Calculated properties

A dilute Al solute in Pt11AlGe24 (P2/m) was studied in r2SCAN meta-GGA (remark: with the Al on Ge), where its dissolution energy of the dopant equals -0.24 eV, its E_sol(dopant) at the solubility limit equals 0.96 eV, its volume change per dopant atom equals 0.8 Å3 and its binding energy of the impurity-vacancy pair equals 0.35 eV.